Computed values

Q: What does PBEsol give for delta′-Ti2N?
A: The cell volume (Z = 4) is 148.0 Å³.

Q: What does HSE06 give for LiLa4CuO8 (Cmmm, #65)?
A: The unit-cell volume is 362.3 Å³ and the number of atoms in the cell is 28.

Task: estimate the MACE-MPA-0 (machine-learned potential) result for ilmenite TiFeO3 (R-3).
Answer: unit cell volume (hexagonal axes) 331.7 Å³ and number of formula units Z 6

Q: What does r2SCAN give for Pd4Au5 (I4/mmm, #139)?
A: The volume of the conventional unit cell is 293.7 Å³ and the number of atoms in the cell is 18.

Task: estimate the PET-MAD-S 1.6 (machine-learned potential) result for HfPdGe (P4/nmm, #129).
Answer: volume of the unit cell 109.5 Å³ and number of atoms in the cell 6

Task: estimate the PET-OMat-S (machine-learned potential) result for IrNi5Cu2Al8 (Cmmm, #65).
Answer: unit-cell volume 401.8 Å³ and number of formula units Z 2

Q: What does r2SCAN give for CoAu5In2 (Pm, #6) (remark: doubtful)?
A: The unit cell volume (8 atoms) is 142.2 Å³.

Task: estimate the PBE+D3(BJ) result for PbCdSeTe (Amm2, #38).
Answer: unit-cell volume (Z = 2) 233.2 Å³

Task: estimate the r2SCAN result for AlAsO4 (P3121).
Answer: unit cell volume 247.1 Å³ and number of atoms in the cell 18

Q: What does TPSS give for ScZrP (P4/nmm, #129)?
A: The volume of the conventional unit cell (6 atoms) is 113.6 Å³.

Task: estimate the r2SCAN result for CdBe4SSe4 (R3m).
Answer: cell volume V (hexagonal axes, 30 atoms) 560.5 Å³

Q: What does r2SCAN give for AgBC4N4 (P-43m, #215)?
A: The unit cell volume is 189.4 Å³ and the number of atoms in the cell is 10.

Task: estimate the r2SCAN result for Ga (Cmcm, #63).
Answer: unit cell volume 72.70 Å³, number of atoms in the cell 4 and volume per atom 18.17 Å³

Q: What does r2SCAN+rVV10 give for InLiSn (F-43m)?
A: The cell volume V is 269.8 Å³, the number of formula units Z is 4 and the volume per atom is 22.49 Å³.

Task: estimate the PBEsol result for HfMnCoPt (Pmmm).
Answer: unit cell volume (Z = 1) 57.01 Å³ and volume per atom 14.25 Å³

Task: estimate the r2SCAN result for MgHfPd2 (Fm-3m, #225).
Answer: unit cell volume (16 atoms) 271.7 Å³